First-principles data

Q: What does an optimally tuned hybrid with spin-orbit coupling give for tetragonal AgBHg2S4 (space group #82)?
A: The calculated bandgap is 1.35 eV.

Task: estimate the HSE06 result for trigonal BaGe3O9Si (space group #143).
Answer: calculated bandgap 5.39 eV

Task: estimate the HSE06 result for CsKPb2As2 (space group P3m1).
Answer: calculated bandgap 0.70 eV

Task: estimate the r2SCAN result for delafossite LaCuO2 (space group R-3m) (+3% uniaxial strain along [11-20]).
Answer: calculated bandgap 2.57 eV

Q: What does HSE06 give for orthorhombic FO3V2 (space group #38)?
A: The calculated bandgap is 2.00 eV.

Task: estimate the HSE06 result for tetragonal Cs2Li2S4Ti (space group #132).
Answer: calculated bandgap 3.39 eV

Q: What does GW (G₀W₀@r2SCAN) give for rhombohedral SeTe2 (space group #160)?
A: The calculated bandgap is 0.74 eV.

Q: What does HSE06 give for tetragonal Ag2GaInS4 (space group #82)?
A: The calculated bandgap is 1.83 eV.

Task: estimate the HSEsol result for monoclinic CoIrMo (space group #11).
Answer: calculated bandgap 0.00 eV

Task: estimate the r2SCAN result for orthorhombic Mo3VW4 (space group #71).
Answer: calculated bandgap 0.00 eV

Q: What does HSE06 give for tetragonal RuSiV (space group #107) (at the lattice parameters of MoRuSi)?
A: The calculated bandgap is 0.00 eV.

Q: What does TASK give for cubic AgBr6Fr2Lu (space group #225) (ε_[110] = +1.5%, uniaxial)?
A: The calculated bandgap is 4.61 eV.

Task: estimate the HSE06 result for Tl2RhF5 (space group C2/c).
Answer: calculated bandgap 2.94 eV

Q: What does r2SCAN+U give for elpasolite-type K2LiFeF6 (space group Fm-3m)?
A: The calculated bandgap is 3.78 eV.

Task: estimate the mTASK result for monoclinic ReSe3TeV (space group #6) (-3% isotropic strain within the (001) plane).
Answer: calculated bandgap 0.00 eV

Q: What does HSE06 give for monoclinic As2Ba6I3Rh (space group #12)?
A: The calculated bandgap is 1.95 eV.